DFT results

According to r²SCAN, tetragonal PtIn4 intermetallic (space group I4/mmm) has a Bader volume averaged over Pt sites of 25.1 Å^3 and a Bader volume averaged over In sites of 24.6 Å^3. According to r²SCAN, orthorhombic ordered MgGe0.5Si0.5N2 (space group Pmn2_1) has a D_calc of 3.83 g/cm^3, a formation energy with respect to competing phases of 55 meV per atom and a cohesive energy per atom of 4.89 eV atom⁻¹. At the r²SCAN level, tetragonal calcium selenate (space group I4_1/amd) shows a B/G of 2.35, a P-wave velocity V_P of 5.70 km s⁻¹, a shear-wave speed c_s of 2.97 km s⁻¹, a Debye-averaged speed of sound of 3.32 km s⁻¹, a Θ_D of 413 K and a minimum phonon thermal conductivity of 1.1 W/m·K. According to BEEF-vdW, monoclinic C1 Nb1 Se2 Ta1 (space group C2/m) has an atomic volume of 18.5 Å³/atom. At the r²SCAN level, tetragonal Ag2 Fe1 Ge1 S4 (space group I-4) shows an atomic volume of 21.4 Å³/atom. According to HSE06, monoclinic PtAu2F6 (platinum gold fluoride) (space group P2_1/c) has a computed lowest direct bandgap of 1.81 eV, a computed E_g (with SOC) of 1.52 eV and a computed E_g^dir (with SOC) of 1.67 eV. According to r²SCAN, orthorhombic Pd7Ag5 intermetallic (space group Pmm2) has a density of electronic states at ε_F of 0.70 per eV per atom. At the r²SCAN level, Heusler TiPd2Al (space group Fm-3m) shows a unit cell dimension a of 6.211 Å.